Simulation summary

Within GLLB-SC, ZrBrClI2 [C2] is found to have a calculated band gap of 3.80 eV. Within r²SCAN+rVV10, C13H14Cl2N2Zn [P2_1/m] is found to have a calculated band gap of 3.96 eV. Within HSE06, LiYCoF6 [P4_2nm] is found to have a calculated band gap of 5.25 eV. rhenium ditelluride [P6_3/mmc] was studied in r²SCAN, where its calculated band gap equals 0.00 eV. Sr3PbO4 [Pm-3m] was studied in AM05+U, where its calculated band gap equals 1.57 eV. Within HSE06, K3InBr4 [I4/mmm] is found to have a calculated band gap of 2.98 eV. Within HSE06, RbK2Cu2F7 [I4/mmm] is found to have a calculated band gap of 2.66 eV. C2H9N4O4P [Cc] was studied in HSE06, where its calculated band gap equals 6.50 eV. WP4 [C2/c] was studied in HSE06, where its calculated band gap equals 0.00 eV. Within HSE06, Mg4ZnSiAl4 [Pmmm] ((1+1) SL) is found to have a calculated band gap of 0.00 eV. In4Ga3P3As4 [R3m] (uniaxially strained by +3% along [0001]) was studied in r²SCAN (remark: doubtful: the gap is so narrow that the bands may be crossed or inverted), where its calculated band gap equals 0.13 eV. C4H10N10O8P2Zn3 [C2/c] was studied in HSE06, where its calculated band gap equals 5.53 eV.